First-principles data

Q: What does HISS give for MoCuNi2 [I4/mmm] (on the lattice of MoPtNi2)?
A: The calculated energy band gap is 0.00 eV.

Task: estimate the r²SCAN+rVV10 result for Pa6P2Te3S [C2/m].
Answer: Re ε$_{r}$ at 633 nm wavelength 2.5 and imaginary dielectric function ε$_{2}$(633 nm) 9.5